First-principles data

formula & symmetry & theory & Sc 3d electron count per atom (filled states) & Pa 6d electron count per atom (filled states) & Pa 5f electron count per atom (filled states) & occupied Pa 5f band center relative to the valence band maximum [eV] & S 3p electron count per atom (filled states) & occupied S 3p band center relative to the valence band maximum [eV] \\
\hline
Sr2ScPaS6 & P21/c & r2SCAN+rVV10 & 1.6 & 2.9 & 1.7 & -0.97 & 4.8 & -1.47 \\